{"formula": "Th2NbVN6", "sg": "R3", "xc": "DFT-r2SCAN", "conventional cell volume (hexagonal axes, 30 atoms) [Å³]": 378.9, "volume per atom [Å³]": 12.63}
{"formula": "LiMgLa2Co2Si4", "sg": "C222", "xc": "DFT-PBEsol", "volume of the unit cell (20 atoms) [Å³]": 342.6, "volume per atom [Å³]": 17.13}
{"formula": "Pd3CdPbS2", "sg": "R-3m", "xc": "DFT-r2SCAN", "unit cell volume (hexagonal axes, Z = 3) [Å³]": 416.6}
{"formula": "Zn2VO4", "sg": "Imma", "xc": "DFT-r2SCAN", "conventional cell volume [Å³]": 296.0, "number of formula units Z": 4}
{"formula": "Fr3RbTe2O8", "sg": "P-3m1", "xc": "DFT-r2SCAN", "unit-cell volume (14 atoms) [Å³]": 337.4}
{"formula": "PdAu6In", "sg": "Fmmm", "xc": "DFT-HSE06", "unit-cell volume [Å³]": 561.7, "number of atoms in the cell": 32}
{"formula": "Sr2ScNbO6", "sg": "P4/mmm", "xc": "DFT-PBE", "cell volume (Z = 1) [Å³]": 137.1}
{"formula": "K3Tl3HgBr8", "sg": "R-3m", "xc": "r2SCAN+rVV10", "volume of the unit cell (hexagonal axes, Z = 3) [Å³]": 1665}
{"formula": "ZrHSe", "sg": "Cm", "xc": "r2SCAN+rVV10", "volume of the conventional unit cell [Å³]": 178.3, "number of atoms in the cell": 12, "volume per atom [Å³]": 14.86}
{"formula": "LaPtSn", "sg": "P-62m", "xc": "DFT-r2SCAN", "conventional cell volume (Z = 3) [Å³]": 215.3}
{"formula": "Ta2NbVSe16", "sg": "I422", "xc": "DFT-PBEsol", "conventional cell volume [Å³]": 866.4, "number of atoms in the cell": 40}
{"formula": "Zn3Al2SeS5", "sg": "R3", "xc": "DFT-HSE06", "cell volume (hexagonal axes, Z = 3) [Å³]": 712.1, "volume per atom [Å³]": 21.58}